Simulation summary

With r2SCAN meta-GGA, we obtain for Rb4KBa [P-3m1] (spin-restricted) a volumetric mass density of 1.68 g/cm³, an atomization energy per atom of 0.93 eV atom⁻¹ and a Fermi-level density of states of 1.041 per eV per atom.
With r²SCAN+U+rVV10, we obtain for Rb3CoBr5 [Pnma] a net magnetization of 0.00 μ_B/atom.
With DFT (PBEsol), we obtain for Li2LuYSe4 [P2/m] (at the lattice parameters of Li2LaYSe4) a static dielectric constant ε_0 of 24.7.
With r2SCAN meta-GGA, we obtain for LaYO2(O2) [Cm] a bulk-to-shear modulus ratio of 2.46, a longitudinal sound velocity v_L of 6.17 km s⁻¹, a transverse sound velocity of 3.17 km s⁻¹, an average acoustic velocity of 3.55 km s⁻¹, a Θ_D of 437 K and a glass limit of κ_lat of 1.2 W/mK.
With r²SCAN+rVV10 with HSE06 band edges, we obtain for magnesium at the erbium position in PrErH2Cl4 [P-6m2] (Δμ from equilibrium with the host's decomposition products) a midgap formation energy of 2.96 eV.
Calculations on a-SiBaBYOxNy (Si:Ba:B:Y = 84:6:5:5, O:N = 78:22) with r²SCAN+rVV10 (remark: a learned potential made the glass) yield a longitudinal wave velocity of 5.91 km s⁻¹ and a transverse sound speed c_T of 3.46 km s⁻¹.
With r2SCAN meta-GGA, we obtain for UVSe3 [Pnma] a C11 of 155 GPa, a C12 of 55.5 GPa, a C13 of 59.3 GPa, a C22 of 120 GPa, a C23 of 43.8 GPa and a C33 of 94.1 GPa.
Calculations on the (110) surface plane of WPd2Ag [P4/mmm] (film 7.9 angstroms in thickness) with HSE06 hybrid DFT (remark: doubtful: it includes the strain energy of another functional's geometry) yield a surface energy of 1.74 J/m2.
With r2SCAN meta-GGA, we obtain for Rb4HfO4 [P-1] a hole mass m_h at 20° off the b-axis of 5.6 m_0, a hole effective mass at 11° from [1−11] of 7.7 m_0 and a hole effective mass at 18° from [10−1] of 29 m_0.
Calculations on MgPdP [P21/m] with r2SCAN meta-GGA yield a first-neighbor distance r(Pd–P) of 2.41 angstrom and a first-neighbor distance r(Mg–P) of 2.59 angstrom.
Calculations on Cu2PdTe6 [P-31m] with r²SCAN+rVV10 yield a principal component of the electric field gradient at the copper site of 0.43 ×10²¹ V/m², an EFG asymmetry parameter η at the Cu site of 0.00, a magnitude of e²qQ/h at the Cu site of 2.27 MHz, a maximum copper nuclear quadrupole resonance (NQR) frequency of 1.14 MHz, a principal component of the electric field gradient at the palladium site of 1.58 ×10²¹ V/m² and an EFG asymmetry parameter η at the Pd site of 0.00.
Calculations on ScCoGa3 [Pm-3m] with r2SCAN meta-GGA yield a C11 of 166 GPa, a C12 of 77.6 GPa and a C44 of 80.5 GPa.